Simulation summary

r2SCAN predicts that SnHf3O8 (#3) has a unit cell volume of 145.9 Å³, a number of atoms in the cell of 12 and a volume per atom of 12.16 Å³.

PET-OMAD-S (machine-learned potential) gives Pd4RhY5 (#123) a unit cell volume of 204.8 Å³ and a number of atoms in the cell of 10.